With r²SCAN+U, we obtain for Ca₃Co(SeO₃)₄ in I4₁/a, #88 a Co atomic magnetic moment μ(Co) of 2.51 Bohr magnetons.
With r2SCAN, we obtain for VCo₂Pd in R3̄m, #166 a Co atomic magnetic moment μ(Co) of 1.49 Bohr magnetons and a Pd atomic magnetic moment μ(Pd) of 0.07 Bohr magnetons.
With r2SCAN, we obtain for NaAg₂F₄ in I4₁/amd, #141 an Ag atomic magnetic moment μ(Ag) of 0.31 Bohr magnetons and a F atomic magnetic moment μ(F) of 0.10 Bohr magnetons.
Calculations on Fe₂IrB in Cmcm, #63 with r2SCAN yield a Fe atomic magnetic moment μ(Fe) of 2.64 Bohr magnetons, an Ir atomic magnetic moment μ(Ir) of 0.44 Bohr magnetons and a B atomic magnetic moment μ(B) of -0.16 Bohr magnetons.
With r²SCAN+rVV10, we obtain for RuCl₂F in Immm, #71 a Ru atomic magnetic moment μ(Ru) of 0.60 Bohr magnetons and a F atomic magnetic moment μ(F) of 0.10 Bohr magnetons.
With r²SCAN+rVV10, we obtain for KAg₂AmTe₄ in I4mm, #107 an Am atomic magnetic moment μ(Am) of 6.57 Bohr magnetons.
With r2SCAN, we obtain for MnCoGa₂ in P4/mmm, #123 a Mn atomic magnetic moment μ(Mn) of 3.32 Bohr magnetons, a Co atomic magnetic moment μ(Co) of -0.70 Bohr magnetons and a Ga atomic magnetic moment μ(Ga) of -0.04 Bohr magnetons.
Calculations on C10H11Br3N4NiO in P-1 with r²SCAN+rVV10 yield a Ni atomic magnetic moment μ(Ni) of 1.58 Bohr magnetons.
Calculations on VPd₅P in P4/mmm, #123 with r2SCAN yield a V atomic magnetic moment μ(V) of 2.01 Bohr magnetons.
Calculations on AlTi2Te4 in C2/m with r2SCAN yield a Ti atomic magnetic moment μ(Ti) of 1.15 Bohr magnetons.
With r²SCAN+U, we obtain for MnPaSi₂O₈ in I4̄m2, #119 a Mn atomic magnetic moment μ(Mn) of 3.73 Bohr magnetons.
With r²SCAN+rVV10, we obtain for C₁₀H₁₅Cl₂CrO in P1̄, #2 a Cr atomic magnetic moment μ(Cr) of 0.79 Bohr magnetons and an O atomic magnetic moment μ(O) of -0.13 Bohr magnetons.
Calculations on MnPt₅Ge in P4/mmm, #123 with r2SCAN yield a Mn atomic magnetic moment μ(Mn) of 4.10 Bohr magnetons and a Ge atomic magnetic moment μ(Ge) of -0.04 Bohr magnetons.
Calculations on Cs2AcUS4 in P2/m with r²SCAN+rVV10 yield a U atomic magnetic moment μ(U) of 2.62 Bohr magnetons.
Calculations on MnFeGe in Pnma with r2SCAN yield a Mn atomic magnetic moment μ(Mn) of 3.37 Bohr magnetons, a Fe atomic magnetic moment μ(Fe) of 2.30 Bohr magnetons and a Ge atomic magnetic moment μ(Ge) of -0.13 Bohr magnetons.
With r2SCAN, we obtain for NiMnSe₃ in R3̄, #148 a Se atomic magnetic moment μ(Se) of -0.13 Bohr magnetons.
Calculations on MoFe₅Pt₆ in Immm, #71 with r2SCAN yield a Mo atomic magnetic moment μ(Mo) of -0.97 Bohr magnetons.
With r2SCAN, we obtain for MnRh₄Ir in Cmmm, #65 a Mn atomic magnetic moment μ(Mn) of 3.54 Bohr magnetons and an Ir atomic magnetic moment μ(Ir) of -0.19 Bohr magnetons.
Calculations on CrRhZnGa in F4̄3m, #216 with r2SCAN yield a Cr atomic magnetic moment μ(Cr) of 3.21 Bohr magnetons and a Ga atomic magnetic moment μ(Ga) of -0.06 Bohr magnetons.
With r²SCAN+U+rVV10, we obtain for CsSrTiBr₆ in P1, #1 a Ti atomic magnetic moment μ(Ti) of 0.88 Bohr magnetons.
With r2SCAN, we obtain for NaCuCrS₃ in P2₁/m, #11 a Cu atomic magnetic moment μ(Cu) of -0.16 Bohr magnetons and a Cr atomic magnetic moment μ(Cr) of 2.66 Bohr magnetons.
With r2SCAN, we obtain for La₆In₂Ga in P6̄2m, #189 an In atomic magnetic moment μ(In) of -0.12 Bohr magnetons and a Ga atomic magnetic moment μ(Ga) of -0.10 Bohr magnetons.
Calculations on Ca₁₅NiIr₄O₂₄ in C2, #5 with r²SCAN+U yield a Ni atomic magnetic moment μ(Ni) of -1.66 Bohr magnetons.
Calculations on Rb₂CeU₂Se₆ in C2/m, #12 with r²SCAN+rVV10 yield a Ce atomic magnetic moment μ(Ce) of 1.03 Bohr magnetons and a U atomic magnetic moment μ(U) of 2.35 Bohr magnetons.
Calculations on RbYVBr₆ in P3̄1c, #163 with r²SCAN+U+rVV10 yield a V atomic magnetic moment μ(V) of 2.60 Bohr magnetons.
With r²SCAN+U, we obtain for RbCaCrO4 in P21/m a Cr atomic magnetic moment μ(Cr) of 0.76 Bohr magnetons.
With r²SCAN+U, we obtain for BaFe(PO4)2 in C2/m a Fe atomic magnetic moment μ(Fe) of 3.77 Bohr magnetons.
Calculations on PbMnBr₆ in P3̄1m, #162 with r²SCAN+U+rVV10 yield a Mn atomic magnetic moment μ(Mn) of 3.60 Bohr magnetons and a Br atomic magnetic moment μ(Br) of -0.10 Bohr magnetons.
Calculations on CuMnAsS4 in Imma with r2SCAN yield a Cu atomic magnetic moment μ(Cu) of -0.14 Bohr magnetons and a Mn atomic magnetic moment μ(Mn) of 3.43 Bohr magnetons.
Calculations on Ba₂RhRuO₆ in C2/m, #12 with r2SCAN yield a Rh atomic magnetic moment μ(Rh) of 0.22 Bohr magnetons and a Ru atomic magnetic moment μ(Ru) of 1.43 Bohr magnetons.
Calculations on Fe₃Co₄Pt in P4/mmm, #123 with r2SCAN yield a Co atomic magnetic moment μ(Co) of 1.95 Bohr magnetons and a Pt atomic magnetic moment μ(Pt) of 0.39 Bohr magnetons.
With r2SCAN, we obtain for ScFe₂Ga in Pmma, #51 a Sc atomic magnetic moment μ(Sc) of -0.28 Bohr magnetons and a Ga atomic magnetic moment μ(Ga) of -0.05 Bohr magnetons.